{"formula": "AlN", "sg": "Fm-3m, #225", "case": "Be-for-Al substitution (Be_Al)", "xc": "r2SCAN, against HSE06's band edges", "acceptor ionization energy [eV]": 0.30, "min(ET − EV, EC − ET) for the deepest defect level [eV]": 0.30}
{"formula": "Cu3Ga3Te4Se2", "sg": "C2, #5", "case": "Pt-for-Cu substitution (Pt_Cu)", "xc": "r2SCAN+rVV10, against HSE06's band edges", "acceptor ionization energy [eV]": 0.72, "min(ET − EV, EC − ET) for the deepest defect level [eV]": 0.59, "defect luminescence band maximum [eV]": 0.65, "defect capture barrier Eb (classical) [eV]": 1.51}